Calculated properties

compound & symmetry & functional & hole effective mass along the c axis [mₑ] & hole effective mass along b [mₑ] \\
\hline
Sr$_{4}$MnN$_{4}$ (strontium manganese nitride) & No. 62 & r²SCAN & 17 & 22 \\